{"formula": "ZnMg6CaO8", "sg": "P4/mmm", "xc": "r2SCAN", "mh* (ab plane) [m_0]": 0.62}
{"formula": "Mg3BiRb2F12", "sg": "R-3m", "xc": "r2SCAN shifted to the HSE06 gap", "direct optical absorption coefficient α at λ = 589 nm [per μm]": 0.00}